Computed values

- SrMg3In2 [C2/m]: r2SCAN meta-GGA G-modulus 19.6 GPa, elastic modulus (E) 49.9 GPa, transverse contraction ratio 0.27, mass density 3.93 g cm⁻³, bulk modulus B 36.4 GPa, universal anisotropy index A^U 1.0
- Cu₃PdBr₈ (copper palladium bromide) [C2/m, #12]: r2SCAN+U+rVV10 Cu 3d PDOS per atom integrated over occupied states 9.5, barycentre of the filled part of the Cu 3d band referenced to the valence band edge Ev -3.87 eV, Pd 4d PDOS per atom integrated over occupied states 8.9, barycentre of the filled part of the Pd 4d band referenced to the valence band edge Ev -1.90 eV, Br 4p PDOS per atom integrated over occupied states 5.4, barycentre of the filled part of the Br 4p band referenced to the valence band edge Ev -2.74 eV
- C18H4F4N4S4 [P-1], at 2 GPa: HSEsol me* 0.95 m0
- Cd₀.₁₂₅Zn₀.₈₇₅GeP₂ [I4̄2d, #122], random alloy: HSE06 hybrid DFT calculated band gap including spin-orbit coupling 1.89 eV, calculated minimum direct band gap 2.12 eV, calculated bowing constant of the band gap 0.15 eV
- RaScAtO6 [P312]: r2SCAN meta-GGA effective mass of conduction electrons within the a–b plane 0.63 m0, electron m* (∥ c) 0.94 m0
- KCu₂S₂O₁₀H₂ [C2/m, #12]: r2SCAN and HSE06 ε∞ 3.28, ε_ionic 3.13, index of refraction (n) 1.81, double refraction 0.262, normal-incidence reflectivity from ε∞ 0.083, electronic polarizability 20.0 Å³ per formula unit
- β-Ga2Se3 [Cc], holes: r2SCAN + SOC largest ratio of power factor to scattering time at 300 K 7.9 ×10¹⁰ W/(m K² s), largest ratio of power factor to scattering time at 600 K 19 ×10¹⁰ W/(m K² s), largest ratio of power factor to scattering time at 900 K 26 ×10¹⁰ W/(m K² s)
- Zn₂HgTe₃ (zinc mercury telluride) [I2₁2₁2₁, #24]: rVV10 electronic density of states near the Fermi level (within about 0.4 eV) 0.066 states/eV per atom
- kesterite-type ZnCu₂GeS₄, [110] axis strained uniaxially by -1%: r2SCAN meta-GGA average strain perpendicular to the loading direction 0.288 %
- ZrCrSi (zirconium chromium silicide) [I4/mmm, #139]: r2SCAN meta-GGA interband part of Im ε(ω) at a photon energy of 0.5 eV 34, interband part of Im ε(ω) at a photon energy of 0.75 eV 35, interband part of Im ε(ω) at a photon energy of 1 eV 29, interband part of Im ε(ω) at a photon energy of 1.25 eV 27, interband part of Im ε(ω) at a photon energy of 1.5 eV 24, interband part of Im ε(ω) at a photon energy of 2 eV 20
- NaSm₂IrO₆ (sodium samarium iridium oxide) [P2₁/c, #14]: r2SCAN shifted to the HSE06 gap 589 nm refractive index along an indicatrix axis inclined at 58° to a 0.95, refractive index along the b axis at 589 nm 1.82, n (λ = 589 nm, E at 25° to c) 2.72
- hexagonal Ti₅Si₃: revPBE total magnetic moment per atom 0.00 μB/atom